DFT results

crystal; symmetry; case; functional; remark; result; expt.
CuAu-ordered CuAlSe2; P-4m2; -; r²SCAN+SOC; -; undoped Seebeck coefficient (900 K) -486 μV/K; -
InPd₉Mn₂; P4/mmm, tetragonal; -; r2SCAN meta-GGA; -; states at the Fermi level 0.73 per eV per atom; -
MgSi; P2₁/m, monoclinic; -; r2SCAN meta-GGA; -; "permittivity at 633 nm (ε1) 14; permittivity at 633 nm (ε2) 21"; -
BiNaS₂; R3m, rhombohedral; -; DFT (PBEsol); -; bulk modulus 43 GPa; -
rhombohedral FeBiO₃; R3c, rhombohedral; -; r²SCAN+U; without LO-TO splitting; highest zone-center phonon 654 cm-1; highest zone-centre phonon 525 cm⁻¹ (rhombohedral R3c, bulk sample, E mode, Raman spectroscopy)
PtNd₂BaO₅; P4/mbm, tetragonal; -; r2SCAN meta-GGA; -; static dielectric constant 24.0; -
CrErF₆; Fm-3m, cubic; -; r2SCAN meta-GGA; "4f moments left out; the magnetic order is undecided"; "largest atomic moment 2.40 μB; magnetisation 0.26 T"; -
Cd₅AgCl₁₂; C2/m, monoclinic; -; r²SCAN+rVV10; -; hole mass (at 24° from a) 20 m_e; -
interface of AlGaN (Al fraction 0.125) with GaN, (0001) orientation, at the in-plane lattice constant of Mg₀.₀₆₂₅Zn₀.₉₃₇₅O; -; -; HSE06+SOC; -; "electron barrier from the first layer into the second -0.123 eV; theoretical first layer's gap 3.244 eV; theoretical second layer's gap 3.029 eV"; -
Ni5Pt4Cu4; I4/m; -; r2SCAN meta-GGA; -; "electrons per atom (filled shells, Ni 3d) 8.8; band centre from the Fermi level (filled shells, Ni 3d) -2.03 eV; electrons per atom (filled shells, Pt 5d) 9.1; band centre from the Fermi level (filled shells, Pt 5d) -3.55 eV; electrons per atom (filled shells, Cu 3d) 9.8; band centre from the Fermi level (filled shells, Cu 3d) -2.65 eV"; -
Mn₁₀Pd₄CoFe; C2/m, monoclinic; -; DFT (PBEsol); doubtful; volume 12.0 Å³/atom; -
Hf₂CrK₂S₆; C2/m, monoclinic; -; r2SCAN meta-GGA; -; band centre from the valence band top (filled shells, S 3p) -3.93 eV; -
PaScLi₂S₄; P2/m, monoclinic; -; r2SCAN meta-GGA; -; states at Fermi level with spin-orbit coupling 0.40 per eV per atom; -
CrMn2Rh; P4/mmm; -; r²SCAN+SOC; -; orbital moments (spins along c, Cr) -0.021 μB; -
CuYS₂; Pnma, orthorhombic; S vacancy defect, Wyckoff 4c, x = 0.3, y = 0.25, z = 0.26; DD-RSH-CAM; further charges may be stable; "transition level above valence band (+2/+1) 1.64 eV; transition level below conduction band (+2/+1) 1.46 eV; transition level above valence band (+1/0) 1.65 eV; transition level below conduction band (+1/0) 1.45 eV"; -
IrRhY₂B₂N₂; P-4m2, tetragonal; -; r2SCAN meta-GGA; -; "shear modulus 102 GPa; Young's modulus 263 GPa; Poisson ratio 0.29; density 8.48 g/cm³; hydrostatic bulk modulus 209 GPa; universal anisotropy index 0.24"; -
BiInMg₂; P4/mmm, tetragonal; -; r²SCAN+rVV10; -; "absorption of a small sphere in water (400 to 700 nm) 12 μm²/μm³; absorption of a small sphere in water (700 to 1350 nm) 3.1 μm²/μm³"; -
Tl₂CsSeF; P2₁/m, monoclinic; -; r²SCAN+rVV10; -; electron effective mass 0.30 m_e; -
Al0.0625Ga0.9375Sb/Al0.75Ga0.25Sb on Al0.6875Ga0.3125Sb(001); -; -; HSE06+SOC; -; "electron barrier from the first layer into the second 0.501 eV; hole barrier from the first layer into the second 0.344 eV; theoretical first layer's gap 0.566 eV; theoretical second layer's gap 1.411 eV"; -
BaHgO2; R-3m; -; r2SCAN meta-GGA; -; static dielectric constant 7.9; -
Ir₂ZnBa₄O₁₀; Cmc2₁, orthorhombic; -; r2SCAN meta-GGA; -; density 7.47 g/cm³; -
Cu₂AsTe₄; P-42m, tetragonal; -; r²SCAN+rVV10; -; "unscreened plasma energy of free electrons 2.88 eV; least unscreened plasma energy over polarisations 2.59 eV; lowest plasmon 16.12 eV; sunlight absorbed by an opaque piece 55 %; daylight through a 10 nm film 44 %; width of hyperbolic range 0.00 eV"; -
SrGeO₃; C2/c, monoclinic; holes; r²SCAN+SOC; -; "Seebeck coefficient at 600 K (doping 1e+18 per cm³) 777 μV/K; Seebeck coefficient at 600 K (doping 1e+19 per cm³) 578 μV/K; Seebeck coefficient at 600 K (doping 1e+20 per cm³) 380 μV/K; Seebeck coefficient at 600 K (doping 1e+21 per cm³) 184 μV/K"; -
TaYPb₂O₆; C2/m, monoclinic; -; r²SCAN shifted to the HSE06 gap+SOC; -; "refractive index at long wavelengths 2.38; electronic permittivity 5.68; refractive index at 589 nm 2.50; birefringence at long wavelengths 0.040; birefringence at 589 nm 0.058; Abbe number 16"; -
PrSF(001) [P4/nmm]/Pb₂OClF(010) [Cmme] junction; -; -; r²SCAN+rVV10 with HSE06 band edges; 4f levels left out; "valence offset (film less substrate) 0.51 eV; conduction offset (film less substrate) -0.75 eV"; -
GaCoMnTa; F-43m, cubic; -; r²SCAN+SOC; -; "valence split off energy 0.067 eV; valence spin splitting 0.00 meV; conduction spin splitting 0.00 meV"; -
ZnY₂Se; Cmcm, orthorhombic; -; r2SCAN meta-GGA; metallic, and in good metals electrons carry most of the heat; "bulk over shear modulus 1.73; longitudinal sound speed 4.83 km/s; transverse sound speed 2.76 km/s; mean sound speed 3.07 km/s; Debye temperature 318 K; minimum lattice thermal conductivity 0.70 W/(m K)"; -
La(0001) [P6₃/mmc]/MgGeO₃(11-1) [C2/c] stack; -; -; r²SCAN+rVV10 with HSE06 band edges; this method failed a lab check: a barrier's change between two metals on one substrate; "electron barrier 0.47 eV; hole barrier 4.12 eV"; -
Al₄Ir₂Mn; R-3m, rhombohedral; -; r2SCAN meta-GGA; -; magnetic moment 0.48 μB/atom; -
Rh₇Sc₄Sb₆; Im-3m, cubic; -; r2SCAN meta-GGA; -; "mean Bader charge (Sc) 1.61 e; mean Bader charge (Rh) -0.80 e; mean Bader charge (Sb) -0.14 e"; -
ZnNiSr₂; R3m, rhombohedral; -; r²SCAN+rVV10; -; "permittivity at 633 nm (ε1) -7.2; permittivity at 633 nm (ε2) 11"; -
Al₂InSb₃; Cc, monoclinic; -; r²SCAN+rVV10; -; "energy above hull 2 meV/atom; cohesive energy 3.31 eV/atom; density 4.80 g/cm³; formation energy with spin-orbit coupling -0.224 eV/atom"; -